When a MgGe2O5(110) slab (space group C2/c) (O termination above MgGeO) is calculated with r²SCAN, the theoretical energy gap at the surface is 2.61 eV.